We ran PET-OMAD-S (machine-learned potential) on tetragonal NaAg2SbTe4 (I-42m, tetragonal) and found that its unit cell volume (16 atoms) is 548.7 Å³.